{"compound": "Ta2VCo9", "space_group": "P4/mmm", "method": "r²SCAN", "ħω_p [eV]": 3.55, "root-mean-square Fermi velocity [×10⁵ m/s]": 3.18, "λ × ρ0 [×10⁻¹⁶ Ω m²]": 14.4, "ωp,min [eV]": 2.86, "maximum Drude plasma frequency [eV]": 3.85, "resistivity–mean free path product along the best axis [×10⁻¹⁶ Ω m²]": 11.6}
{"compound": "Nb5H4", "space_group": "I4/m", "method": "r²SCAN", "ħω_p [eV]": 4.12, "root-mean-square Fermi velocity [×10⁵ m/s]": 6.08, "λ × ρ0 [×10⁻¹⁶ Ω m²]": 19.6, "ωp,min [eV]": 4.07, "maximum Drude plasma frequency [eV]": 4.14, "resistivity–mean free path product along the best axis [×10⁻¹⁶ Ω m²]": 19.4}
{"compound": "Ca₂Pd₂ZnGa", "space_group": "Ibam", "method": "r²SCAN", "ħω_p [eV]": 4.32, "root-mean-square Fermi velocity [×10⁵ m/s]": 5.57, "λ × ρ0 [×10⁻¹⁶ Ω m²]": 16.5, "ωp,min [eV]": 2.30, "maximum Drude plasma frequency [eV]": 5.05, "resistivity–mean free path product along the best axis [×10⁻¹⁶ Ω m²]": 12.4}
{"compound": "Sc₃Co₂In₃", "space_group": "P6̄2m", "method": "r²SCAN", "ħω_p [eV]": 2.74, "root-mean-square Fermi velocity [×10⁵ m/s]": 3.26, "λ × ρ0 [×10⁻¹⁶ Ω m²]": 24.1, "ωp,min [eV]": 1.98, "maximum Drude plasma frequency [eV]": 3.83, "resistivity–mean free path product along the best axis [×10⁻¹⁶ Ω m²]": 13.4}
{"compound": "Zr₆Rh₅Ir", "space_group": "Immm", "method": "r²SCAN", "ħω_p [eV]": 4.50, "root-mean-square Fermi velocity [×10⁵ m/s]": 4.15, "λ × ρ0 [×10⁻¹⁶ Ω m²]": 10.7, "ωp,min [eV]": 3.87, "maximum Drude plasma frequency [eV]": 5.26, "resistivity–mean free path product along the best axis [×10⁻¹⁶ Ω m²]": 8.02}
{"compound": "Sr₂Pd₃Al₄Ge", "space_group": "P4̄m2", "method": "r²SCAN", "ħω_p [eV]": 4.32, "root-mean-square Fermi velocity [×10⁵ m/s]": 5.25, "λ × ρ0 [×10⁻¹⁶ Ω m²]": 15.1, "ωp,min [eV]": 1.83, "maximum Drude plasma frequency [eV]": 5.13, "resistivity–mean free path product along the best axis [×10⁻¹⁶ Ω m²]": 10.8}
{"compound": "Cu₂PdGe", "space_group": "Fmmm", "method": "r²SCAN", "ħω_p [eV]": 6.26, "root-mean-square Fermi velocity [×10⁵ m/s]": 7.83, "λ × ρ0 [×10⁻¹⁶ Ω m²]": 10.1, "ωp,min [eV]": 5.35, "maximum Drude plasma frequency [eV]": 6.90, "resistivity–mean free path product along the best axis [×10⁻¹⁶ Ω m²]": 8.75}
{"compound": "BaPd₄SnP₂", "space_group": "P4/mmm", "method": "r²SCAN", "ħω_p [eV]": 4.29, "root-mean-square Fermi velocity [×10⁵ m/s]": 4.99, "λ × ρ0 [×10⁻¹⁶ Ω m²]": 13.9, "ωp,min [eV]": 2.80, "maximum Drude plasma frequency [eV]": 4.86, "resistivity–mean free path product along the best axis [×10⁻¹⁶ Ω m²]": 10.6}
{"compound": "Ca₃PdZn₈", "space_group": "R3̄m", "method": "r²SCAN", "ħω_p [eV]": 4.45, "root-mean-square Fermi velocity [×10⁵ m/s]": 5.67, "λ × ρ0 [×10⁻¹⁶ Ω m²]": 15.6, "ωp,min [eV]": 4.05, "maximum Drude plasma frequency [eV]": 4.64, "resistivity–mean free path product along the best axis [×10⁻¹⁶ Ω m²]": 14.8}
{"compound": "YRe₄B₄", "space_group": "P4₂/nmc", "method": "r²SCAN", "ħω_p [eV]": 3.41, "root-mean-square Fermi velocity [×10⁵ m/s]": 2.94, "λ × ρ0 [×10⁻¹⁶ Ω m²]": 13.6, "ωp,min [eV]": 1.95, "maximum Drude plasma frequency [eV]": 3.94, "resistivity–mean free path product along the best axis [×10⁻¹⁶ Ω m²]": 10.4}
{"compound": "RhBiSb", "space_group": "P2₁/c", "method": "r²SCAN", "ħω_p [eV]": 2.34, "root-mean-square Fermi velocity [×10⁵ m/s]": 4.11, "λ × ρ0 [×10⁻¹⁶ Ω m²]": 40.0, "ωp,min [eV]": 2.18, "maximum Drude plasma frequency [eV]": 2.45, "resistivity–mean free path product along the best axis [×10⁻¹⁶ Ω m²]": 37.2}
{"compound": "Sr₂Ag₄SbAs₃", "space_group": "P4̄m2", "method": "r²SCAN", "ħω_p [eV]": 4.26, "root-mean-square Fermi velocity [×10⁵ m/s]": 8.24, "λ × ρ0 [×10⁻¹⁶ Ω m²]": 23.7, "ωp,min [eV]": 1.20, "maximum Drude plasma frequency [eV]": 5.14, "resistivity–mean free path product along the best axis [×10⁻¹⁶ Ω m²]": 16.5}